First-principles data

Within PBE, NaSbSe2 (R-3m) is found to have a unit-cell volume (hexagonal axes, 12 atoms) of 317.1 Å³.
Zr3TiTa4Si4 (Amm2) was studied in PBEsol (remark: doubtful: it relaxed to a cell whose proportions differ from the given one's by over 8%), where its unit-cell volume equals 417.5 Å³, its number of formula units Z equals 2 and its volume per atom equals 17.40 Å³.
Within PBE, ScGa2Al3N6 (P3m1) is found to have a unit-cell volume of 139.9 Å³, a number of atoms in the cell of 12 and a volume per atom of 11.66 Å³.
Hg2ZnSe3 (Cc) was studied in r²SCAN+rVV10, where its unit-cell volume equals 637.2 Å³, its number of atoms in the cell equals 24 and its volume per atom equals 26.55 Å³.
HfMoGaC (P-3m1) was studied in PBEsol, where its unit-cell volume (Z = 2) equals 115.0 Å³ and its volume per atom equals 14.37 Å³.
Within r²SCAN, Rb2AgIn7 (P-4m2) is found to have a unit-cell volume of 302.8 Å³ and a number of atoms in the cell of 10.
BaCdAsF (P4/nmm) was studied in LDA, where its unit-cell volume equals 173.6 Å³ and its number of formula units Z equals 2.
Within PET-OMAD-S (machine-learned potential), W2MoGe2Si4 (Imm2) is found to have a unit-cell volume of 249.2 Å³, a number of atoms in the cell of 18 and a volume per atom of 13.84 Å³.